Calculated properties

Q: What does r2SCAN give for FeGaAl (space group Pmmm)?
A: The spin polarisation of the current, negative for the minority spin is 0.00 %, the lowest plasma frequency of any direction is 1.32 eV, the highest plasma frequency of any direction is 2.16 eV, the resistivity times mean free path is 76.4 10⁻¹⁶ Ω m², the resistivity times mean free path, along the best axis is 61.3 10⁻¹⁶ Ω m² and the resistivity times mean free path, along the worst axis is 116.7 10⁻¹⁶ Ω m².

Task: estimate the r2SCAN result for Pt3Cu4Zn (space group Immm).
Answer: spin polarisation of the current, negative for the minority spin 0.00 %, lowest plasma frequency of any direction 4.46 eV, highest plasma frequency of any direction 5.68 eV, resistivity times mean free path 13.8 10⁻¹⁶ Ω m², resistivity times mean free path, along the best axis 11.7 10⁻¹⁶ Ω m² and resistivity times mean free path, along the worst axis 16.7 10⁻¹⁶ Ω m²

Task: estimate the r2SCAN result for RuTa3Se8 (space group Imm2).
Answer: spin polarisation of the current, negative for the minority spin 0.00 %, lowest plasma frequency of any direction 0.44 eV, highest plasma frequency in r2SCAN 2.71 eV, resistivity times mean free path 31.6 10⁻¹⁶ Ω m², resistivity times mean free path, along the best axis 18.7 10⁻¹⁶ Ω m² and resistivity times mean free path, along the worst axis 677.5 10⁻¹⁶ Ω m²

Task: estimate the r2SCAN result for TiFeOs2Al2 (space group Cmmm).
Answer: spin polarisation of the current, negative for the minority spin 0.00 %, lowest plasma frequency of any direction 1.86 eV, highest plasma frequency of any direction 3.85 eV, resistivity times mean free path 16.9 10⁻¹⁶ Ω m², resistivity times mean free path, along the best axis 12.2 10⁻¹⁶ Ω m² and resistivity times mean free path, along the worst axis 44.3 10⁻¹⁶ Ω m²

Q: What does r2SCAN+rVV10 give for CsCd (space group P-1)?
A: The spin polarisation of the current, negative for the minority spin is 0.00 %, the root-mean-square Fermi velocity is 3.19 10⁵ m/s, the lowest plasma frequency of any direction is 1.29 eV, the resistivity times mean free path is 55.1 10⁻¹⁶ Ω m², the resistivity times mean free path, along the best axis is 35.9 10⁻¹⁶ Ω m² and the resistivity times mean free path, along the worst axis is 96.2 10⁻¹⁶ Ω m².

Q: What does r2SCAN give for Sc4HfN5 (space group Immm)?
A: The spin polarisation of the current, negative for the minority spin is 0.00 %, the lowest plasma frequency of any direction is 4.02 eV, the highest plasma frequency of any direction is 4.72 eV, the resistivity times mean free path is 20.7 10⁻¹⁶ Ω m², the resistivity times mean free path, along the best axis is 18.0 10⁻¹⁶ Ω m² and the resistivity times mean free path, along the worst axis is 25.9 10⁻¹⁶ Ω m².

Task: estimate the r2SCAN result for TaRe3C2 (space group P-6m2).
Answer: spin polarisation of the current, negative for the minority spin 0.00 %, lowest plasma frequency of any direction 2.95 eV, highest plasma frequency of any direction 4.16 eV, resistivity times mean free path 14.8 10⁻¹⁶ Ω m², resistivity times mean free path, along the best axis 12.9 10⁻¹⁶ Ω m² and resistivity times mean free path, along the worst axis 21.3 10⁻¹⁶ Ω m²

Q: What does r2SCAN give for Hf3Pd (space group Cmcm)?
A: The spin polarisation of the current, negative for the minority spin is 0.00 %, the lowest plasma frequency of any direction is 1.97 eV, the highest plasma frequency of any direction is 2.98 eV, the resistivity times mean free path is 20.8 10⁻¹⁶ Ω m², the resistivity times mean free path, along the best axis is 13.9 10⁻¹⁶ Ω m² and the resistivity times mean free path, along the worst axis is 29.8 10⁻¹⁶ Ω m².

Q: What does r2SCAN give for SnP (space group I4mm)?
A: The spin polarisation of the current, negative for the minority spin is 0.00 %, the lowest plasma frequency of any direction is 2.86 eV, the highest plasma frequency of any direction is 8.84 eV, the resistivity times mean free path is 12.7 10⁻¹⁶ Ω m², the resistivity times mean free path, along the best axis is 9.0 10⁻¹⁶ Ω m² and the resistivity times mean free path, along the worst axis is 71.7 10⁻¹⁶ Ω m².

Task: estimate the r2SCAN+rVV10 result for Y4N3Br (space group P3m1).
Answer: spin polarisation of the current, negative for the minority spin 26 %, root-mean-square Fermi velocity 4.32 10⁵ m/s, lowest plasma frequency of any direction 1.77 eV, resistivity times mean free path 30.9 10⁻¹⁶ Ω m², resistivity times mean free path, along the best axis 24.0 10⁻¹⁶ Ω m² and resistivity times mean free path, along the worst axis 72.7 10⁻¹⁶ Ω m²